Simulation summary

According to r2SCAN+rVV10, tetragonal AsLa5Se4 in I4/mmm has a DOS at the Fermi level of 0.53 per eV per atom.

At the r2SCAN level, tetragonal As2HoNi4 in P42/mnm shows a DOS at the Fermi level of 0.70 per eV per atom.